Computed values

## rhombohedral Y$_4$Co$_3$MnO$_{14}$ (space group R-3m, no. 166)
r²SCAN+U results
calculated E$_g$ (direct): 1.12 eV

## SrCa2Sc6O12 (space group P-3)
DFT (r2SCAN) results
Sr-site V$_{zz}$: 21.1 ×10²¹ V/m²
η$_Q$(Sr): 0.00
absolute value of the nuclear quadrupole coupling constant of strontium: 155 MHz
highest ν$_{NQR}$(Sr): 25.9 MHz
Ca-site V$_{zz}$: -3.83 ×10²¹ V/m²
η$_Q$(Ca): 0.00

## AgTa$_{0.25}$Nb$_{0.75}$O$_3$/BiScO$_3$ interface on a (001) BiScO$_3$ substrate
a dielectric-dependent hybrid+SOC results
valence band step from BiScO$_3$ to AgTa$_{0.25}$Nb$_{0.75}$O$_3$: 0.0826 eV
calculated band gap E$_g$ of AgTa$_{0.25}$Nb$_{0.75}$O$_3$: 2.34 eV
calculated band gap E$_g$ of BiScO$_3$: 3.49 eV

## tetragonal Fe$_2$VGa (space group P4/mmm, no. 123)
DFT (r2SCAN) results
free-carrier plasma frequency: 1.87 eV
√⟨v_F²⟩: 1.96 ×10⁵ m/s
figure of merit ρ$_{0λ}$: 37.3 ×10⁻¹⁶ Ω m²
ħω_p,min: 1.21 eV
maximum plasma energy ħω_p: 2.13 eV
product of resistivity and electron mean free path along the most favourable axis: 30.4 ×10⁻¹⁶ Ω m²

## wurtzite gallium(III) antimonide (space group P6$_3$mc, no. 186)
DFT (r2SCAN) results
bulk modulus: 53 GPa
expt.: GaSb (F-43m): bulk modulus 56.14 GPa (298 K, isothermal)

## tetragonal dysprosium orthoniobate, interstitial Dy, under the most favorable growth conditions for the defect
r²SCAN with HSE06 band edges results
charge-state +3 formation energy (E$_F$ at the VB maximum): -5.62 eV
charge-state +2 formation energy (E$_F$ at the VB maximum): -2.26 eV

## trigonal Y$_3$Sb$_2$P (space group P-3m1, no. 164)
hybrid DFT (HSE06) results
calculated band gap: 0.00 eV

## rhombohedral SbGaS$_3$ (space group R3m, no. 160)
N12 results
electron effective mass: 0.45 m_e

## trigonal InSb (indium monoantimonide) (space group P3m1, no. 156), Si substituting for Sb, on 1 of 18 sublattice sites
DFT (r2SCAN) results
lattice constant a: 4.598 angstrom
unit-cell parameter c: 7.572 angstrom
mean dopant–neighbour distance over the 4 closest atoms: 2.605 angstrom
relative variation of the volume per atom: -1.548 %

## calcium metagermanate perovskite (space group Pnma, no. 62), Ni interstitial
the study of a defect in DD-RSH-CAM (with r²SCAN's lattice and size correction) results
donor level below the CBM (DD-RSH-CAM): 0.20 eV
depth of the deepest CTL from the closest band edge (DD-RSH-CAM functional): 1.28 eV

## Li3Bi3Si2O10 (space group Pc), (010) surface
DFT (r2SCAN) results
VBM depth below vacuum: 5.04 eV

## L12 Mn$_3$Ge, +2% (001) biaxial strain
optB86b-vdW results
magnetic moment: 1.28 μB/atom
expt.: unstrained Mn3Ge (D0_22, I4/mmm): saturation moment per atom 0.23 μB (298 K, composition Mn3.4Ge)

## tetragonal CuAgAu$_2$ (space group P4/mmm, no. 123)
DFT (r2SCAN) results
electrical resistivity at 300 K: 2.9 uOhm cm

## orthorhombic La$_5$In$_2$Ge (space group Pbam, no. 55)
DFT (r2SCAN) results
La 5d projected DOS at the Fermi level (states/eV per La atom): 0.82
La 4f projected DOS at the Fermi level (states/eV per La atom): 0.097
In 5s projected DOS at the Fermi level (states/eV per In atom): 0.024
In 5p projected DOS at the Fermi level (states/eV per In atom): 0.49
Ge 4s projected DOS at the Fermi level (states/eV per Ge atom): 0.022
Ge 4p projected DOS at the Fermi level (states/eV per Ge atom): 0.38

## trigonal Cd$_3$HgTe$_4$ (space group P3m1, no. 156), (11-20) surface, 9.2 Å thick
hybrid DFT (HSE06) results
conduction band minimum below the vacuum level: 3.71 eV

## bulk 2H-moly disulfide (space group P6$_3$/mmc, no. 194), Au interstitial migration, charge state +1
DFT (r2SCAN) results
remark: r2SCAN's barrier changed by -0.11 eV from the smaller supercell to the larger, so it may not be converged in the cell's size
migration energy in the (0 0 1) plane: 0.29 eV